RuSb (space group P213, no. 198) was studied in r²SCAN, where its formation enthalpy equals 0.08 eV/atom.

In the lab, unstrained CaS (Fm-3m) shows a band gap of 4.41 eV. Within GW (G0W0@LDA), rock salt CaS (+0.8% biaxial strain in the (111) plane) is found to have a calculated band gap of 4.09 eV.

Ba2CaPbF8 (space group P4/mmm) was studied in r²SCAN, where its density equals 5.34 g/cm³, its energy relative to competing phases equals 36 meV per atom and its cohesive energy Ec equals 5.09 eV/atom.

TiAgAl2 (space group P3m1, no. 156) was studied in GGA-PBEsol, where its density of states within about 0.2 eV of the Fermi energy equals 0.914 states/eV per atom, its average Fermi velocity equals 2.382 10⁵ m/s, its intraband plasma frequency ωp (isotropic average) equals 3.728 eV, its ħω_p,ab equals 3.874 eV, its free-carrier plasma energy in the c direction equals 3.417 eV and its directionally averaged resistivity–mean free path product equals 11.34 10⁻¹⁶ Ω m².